First-principles data

Pt5Ru (#12), P = 16 GPa by PBEsol+DMFT -> electronic specific-heat coefficient γ 21.018 mJ/(mol K²)
Ta5Ru (Cmmm), +4.5% shear strain between [010] and [100] by PBEsol+DMFT -> electronic specific-heat coefficient γ 10.542 mJ/(mol K²)
As2LaNiRu (#129), (100) facet, 6.4-Å-thick slab by PBEsol+DMFT -> electronic specific-heat coefficient γ 10.080 mJ/(mol K²)
Co4Pt3 (#139), (101) facet, 7.9-Å-thick slab by PBEsol+DMFT -> electronic specific-heat coefficient γ 187.74 mJ/(mol K²)
V3WB8 (P6/mmm) by PBEsol+DMFT -> electronic specific-heat coefficient γ 14.57 mJ/(mol K²)
Ba2Bi2F2IrRh (#115) by PBEsol+DMFT -> electronic specific-heat coefficient γ 10.480 mJ/(mol K²)
HfMn3Ta2 (#123) by PBEsol+DMFT -> electronic specific-heat coefficient γ 20.352 mJ/(mol K²)
O4Sc4Ti (#87), fixed Sc4TiN4 cell by PBEsol+DMFT -> electronic specific-heat coefficient γ 21.249 mJ/(mol K²)
MgZrCo4 (F-43m) by PBEsol+DMFT -> electronic specific-heat coefficient γ 29.178 mJ/(mol K²)
Mn4NbP2 (#136) by PBEsol+DMFT -> electronic specific-heat coefficient γ 28.287 mJ/(mol K²)
C2CaRu2 (#70) by PBEsol+DMFT -> electronic specific-heat coefficient γ 2.250 mJ/(mol K²)
Al3RhRu2 (#65) by PBEsol+DMFT -> electronic specific-heat coefficient γ 9.900 mJ/(mol K²)